Calculated properties

Compound, Symmetry, Theory, Result
tetragonal La-Mg-Ir compound LaMg₄Ir₂, P4₂/mnm, DFT (r2SCAN), Fermi-level DOS including spin-orbit effects 0.34 per eV per atom; cohesive energy E_c including the spin-orbit interaction 3.77 eV atom⁻¹
HgAs2Cl6, C2/c, r2SCAN+rVV10, Fermi-level DOS including spin-orbit effects 0.20 per eV per atom
monoclinic Pa₆P₂Te₃S, C2/m, r2SCAN+rVV10, Fermi-level DOS including spin-orbit effects 1.71 per eV per atom
monoclinic Co-Ni-Pt compound CoNiPt, P2₁/m, DFT (r2SCAN), Fermi-level DOS including spin-orbit effects 0.98 per eV per atom; cohesive energy E_c including the spin-orbit interaction 4.81 eV atom⁻¹
monoclinic cerium thorium protactinium phosphide Ce₂Th₃PaP₆, C2/m, DFT (r2SCAN), Fermi-level DOS including spin-orbit effects 0.78 per eV per atom
rhombohedral Pt-Ag-Bi compound PtAgBi₆, R3̄, r2SCAN+rVV10, Fermi-level DOS including spin-orbit effects 0.57 per eV per atom
AuTaS2, P-6m2, DFT (r2SCAN), Fermi-level DOS including spin-orbit effects 0.10 per eV per atom
tetragonal Ti-V-Sn compound Ti₂VSn, P4/mmm, DFT (r2SCAN), Fermi-level DOS including spin-orbit effects 0.48 per eV per atom
orthorhombic Ag-Au-Zn compound Ag₂AuZn₃, Fmmm, DFT (r2SCAN), Fermi-level DOS including spin-orbit effects 0.21 per eV per atom
Ca8Ag2Bi, C2/m, DFT (r2SCAN), Fermi-level DOS including spin-orbit effects 0.61 per eV per atom
monoclinic potassium thallium sulfide K₃Tl₂S₄, C2/c, r2SCAN+rVV10, Fermi-level DOS including spin-orbit effects 0.48 per eV per atom
hexagonal yttrium tin nitride Y₂SnN, P6₃/mmc, DFT (r2SCAN), Fermi-level DOS including spin-orbit effects 0.29 per eV per atom
monoclinic bismuth copper telluride BiCu₂Te₃, Cc, r2SCAN+rVV10, Fermi-level DOS including spin-orbit effects 0.49 per eV per atom
orthorhombic calcium gold antimonide CaAu₄Sb₂, Pnma, DFT (r2SCAN), Fermi-level DOS including spin-orbit effects 0.37 per eV per atom
Sr2Pt3Sn4Ge, P-4m2, DFT (r2SCAN), Fermi-level DOS including spin-orbit effects 0.38 per eV per atom
Li3NpTi2S6, P-1, DFT (r2SCAN), Fermi-level DOS including spin-orbit effects 0.06 per eV per atom
cubic Ca₂Ta₂O₆F, Fd3̄m, DFT (r2SCAN), Fermi-level DOS including spin-orbit effects 0.17 per eV per atom; cohesive energy E_c including the spin-orbit interaction 6.68 eV atom⁻¹
hexagonal Hf₄AuC₂Bi, P6̄m2, DFT (r2SCAN), Fermi-level DOS including spin-orbit effects 0.52 per eV per atom
ScRuIrGa, F-43m, DFT (r2SCAN), Fermi-level DOS including spin-orbit effects 0.70 per eV per atom
orthorhombic Mg-Ir-Zn compound Mg₆Ir₅Zn, Cmmm, DFT (r2SCAN), Fermi-level DOS including spin-orbit effects 0.45 per eV per atom; cohesive energy E_c including the spin-orbit interaction 3.94 eV atom⁻¹
La2SiTe, P63/mmc, r2SCAN+rVV10, Fermi-level DOS including spin-orbit effects 0.07 per eV per atom
monoclinic Rh-Pd-Au compound RhPd₄Au, C2/m, DFT (r2SCAN), Fermi-level DOS including spin-orbit effects 1.02 per eV per atom
orthorhombic Sc-Zr-Bi compound ScZr₂Bi, Cmcm, DFT (r2SCAN), Fermi-level DOS including spin-orbit effects 0.92 per eV per atom
orthorhombic Ta-Ga compound Ta₅Ga, Cmmm, DFT (r2SCAN), Fermi-level DOS including spin-orbit effects 0.96 per eV per atom
BaRuSb2, Cmcm, r2SCAN+rVV10, Fermi-level DOS including spin-orbit effects 0.58 per eV per atom
tetragonal strontium silver antimonide SrAg₆Sb₂, P4/mmm, DFT (r2SCAN), Fermi-level DOS including spin-orbit effects 0.31 per eV per atom